Calculated properties

When hessite (silver(I) telluride) is calculated with r²SCAN, the ΔHf is -0.09 eV/atom. Measurements on it find a formation enthalpy of -36 kJ/mol (monoclinic, 298 K).

When Sr2Pt6AlB (space group R-3m) is calculated with r²SCAN, the shear elastic modulus is 47.3 GPa, the Young's modulus E is 127 GPa, the Poisson's ratio ν is 0.34, the crystal density is 12.4 g/cm3, the B is 134 GPa and the AU is 0.48.

When a Cc Cu2GeSe3(010)/P31c Si3N4(10-10) stack is calculated with r²SCAN+rVV10, the W_sep is 1.57 J m⁻², the shortest interatomic distance across the interface is 1.88 Å and the interface dipole Δ is -0.171 eV.

When Ca3Ga4Al7 intermetallic (space group C2/m) is calculated with r²SCAN, the ε2^inter(3 eV) is 20 and the ε2^inter(5 eV) is 4.6.

We ran MACE-MPA-0 (machine-learned potential) on Hf4Si2CN (space group P-3m1) and found that its VRH shear modulus G is 85.99 GPa, its aggregate Young's modulus Y (VRH) is 218.2 GPa, its elastic stiffness coefficient c11 is 246.5 GPa, its elastic stiffness coefficient c12 is 104.2 GPa, its elastic stiffness coefficient c13 is 115.1 GPa and its elastic stiffness coefficient c33 is 254.0 GPa.

When Ba2IrPd3Sn4 intermetallic (space group P-4m2) is calculated with r²SCAN, the ρλ figure of merit along the worst transport axis is 50.5 ×10⁻¹⁶ Ω m².

When La3NiIn5 (space group P-62m) is calculated with r²SCAN, the density of states at the Fermi level is 0.44 per eV per atom.

When electrons in Sr3Al2As4 (space group C2/c) is calculated with HSE06 + spin-orbit coupling, the thermopower S with 1e+18 carriers/cm³ at 900 K is -694 μV K⁻¹, the thermopower S with 1e+19 carriers/cm³ at 900 K is -496 μV K⁻¹, the thermopower S with 1e+20 carriers/cm³ at 900 K is -303 μV K⁻¹ and the thermopower S with 1e+21 carriers/cm³ at 900 K is -131 μV K⁻¹.

We ran HSE06+BSE on dolomite-type MgCdC2O6 (space group R-3) and found that its ground-state direct-exciton binding energy is 2.296 eV, its photon energy of the first optically allowed exciton resonance is 5.444 eV and its n(589 nm) with excitonic effects is 1.776.

When the chromium titanium oxide Cr2TiO5 (space group Cmcm) is calculated with r²SCAN+U, the electron effective mass along [100] is 1.2 m_0, the me*[001] is 2.8 m_0 and the electron effective mass along b is 15 m_0.

We ran r²SCAN+rVV10 on spinel ZnY2Se4 and found that its crystal density is 4.99 g/cm3, its E_hull (compound itself excluded from the hull) is 47 meV/atom and its cohesive energy Ec is 4.77 eV/atom.

We ran DD-RSH-CAM on interstitial H (H_{i}) in cation-ordered wurtzite WZn3N4 and found that its (+/-) thermodynamic transition level above the valence band edge is 3.01 eV and its (+/-) thermodynamic transition level below the conduction band edge is 1.20 eV.

We ran r²SCAN+rVV10 on Al2SbSe4 (space group P4/nnc) and found that its E_hull is 0.0 meV/atom, its cohesive energy Ec is 3.81 eV/atom, its crystal density is 4.42 g/cm3 and its DFT+SOC formation energy is -0.789 eV/atom.

We ran r²SCAN on ErSi (space group Cmcm) and found that its shear elastic modulus is 73 GPa and its Young's modulus E is 175 GPa.

When SiGe (space group Imm2) (-2.4% biaxial strain in the (001) plane) is calculated with PBEsol on HSE06 bands + spin-orbit coupling (remark: doubtful), the electron mobility averaged over all directions at 300 K is 5604 cm²/(V s), the average electron mobility in the strained plane at 300 K is 4813 cm²/(V s), the μe,⊥(300 K) along the strain-plane normal is 7186 cm²/(V s), the μp at 300 K (isotropic average) is 1860 cm²/(V s), the hole mobility at 300 K averaged over directions in the strained plane is 1999 cm²/(V s) and the μp normal to the strained plane at 300 K is 1584 cm²/(V s).

When AlGaIn4P2As4 (space group P1) is calculated with MACE-MPA-0 (machine-learned potential), the VRH shear modulus G is 27.13 GPa, the aggregate Young's modulus Y (VRH) is 70.79 GPa, the maximum phonon frequency at Γ (simulation cell) is 354.9 cm-1, the ΔE_mix vs. R3 Ga5AlP2As4 and R3 In5AlP2As4 is 9.376 meV/atom, the Poisson's ratio (Hill) is 0.305 and the empirical Vickers hardness estimate is 4.097 GPa.

When the interface between Ta and CdS(000-1) is calculated with r²SCAN, the interfacial energy per unit area (γ_int) is -0.410 J m⁻².

When Y4Cu3Ga (space group Pmm2) is calculated with r²SCAN, the ΔHf is -0.34 eV/atom.

When Hf8Pd (space group I4/mmm) is calculated with r²SCAN, the atomic volume is 21.3 Å3/atom.

When Pd3Sn2Se2 (space group R-3m) is calculated with r²SCAN, the density of states at the Fermi level is 0.51 per eV per atom.

When the cesium neptunium bromide Cs3NpBr6 (space group P21/c) is calculated with HSE06, the calculated energy gap is 3.80 eV.

We ran HSE06 + spin-orbit coupling on holes in AlAgSiO4 (space group I-4) (remark: The holes are so heavy that they may hop rather than move in bands, which the calculation assumes) and found that its thermopower S with 1e+18 carriers/cm³ at 300 K is 786 μV K⁻¹, its thermopower S with 1e+19 carriers/cm³ at 300 K is 587 μV K⁻¹, its thermopower S with 1e+20 carriers/cm³ at 300 K is 390 μV K⁻¹ and its thermopower S with 1e+21 carriers/cm³ at 300 K is 199 μV K⁻¹.

When HgCd3SeTe3 (space group R3m) is calculated with Stillinger-Weber (force field), the frequency of the lowest Γ-point optical mode (negative values denote imaginary frequencies) is 33.11 cm-1.

We ran r²SCAN+rVV10 on P63/mmc Nb2AlC(0001) on Pmmn Cu3Al(100) and found that its W_sep is 4.36 J m⁻², its shortest interatomic distance across the interface is 2.56 Å and its ΔΦ (Nb2AlC relative to Cu3Al) is 0.0791 eV.